Computed values

| Formula | Symmetry | Method | Remark | E$_{form}$ [eV/atom] |
|---|---|---|---|---|
| Li$_2$CdSiSe$_2$Te$_2$ | Fmm2, orthorhombic | r²SCAN | - | -0.78 |
| YbCrF$_5$ | C2/c, monoclinic | r²SCAN+U | - | -3.55 |
| Ba$_3$PtAu$_8$ | R$\bar{3}$m, rhombohedral | PET-OMat-S (machine-learned potential) | - | -0.52 |
| BaPd2Ag10 | Fmmm | r²SCAN | - | -0.12 |
| Pb$_3$CdTe$_4$ | Cmmm, orthorhombic | LDA | - | -0.33 |
| KBiSe$_2$ | R$\bar{3}$m, rhombohedral | r²SCAN+rVV10 | - | -0.93 |
| KAuH$_3$ | I4/mmm, tetragonal | r²SCAN | - | -0.24 |
| strontium nickel niobate | P$\bar{3}$c1, trigonal | r²SCAN+U | - | -3.06 |
| BaAg$_2$AlS$_4$ | I222, orthorhombic | r²SCAN | - | -1.11 |
| NaLuCl$_4$ | Pbcn, orthorhombic | r²SCAN+rVV10 | - | -2.47 |
| Sr$_4$Nb$_3$O$_{10}$ | Pbca, orthorhombic | r²SCAN | - | -3.08 |
| Sc$_6$Ir$_{16}$Si$_7$ | Fm$\bar{3}$m, cubic | r²SCAN | - | -0.88 |
| Cd4ZnS5 | R3m | r²SCAN | - | -0.82 |
| Na$_2$FeAlMo$_2$O$_{10}$ | P$\bar{6}$m2, hexagonal | r²SCAN | - | -2.21 |
| BaSrNbSiO$_6$ | F$\bar{4}$3m, cubic | PBEsol | - | -2.85 |
| Mg2Hg3S4Se | Imm2 | TPSS | doubtful: it includes the strain energy of another functional's geometry | -0.64 |